Calculated properties

When NNaSeSr2 in P4/mmm is calculated with DFT (PBEsol), the volume of the unit cell (Z = 1) is 118.0 Å³.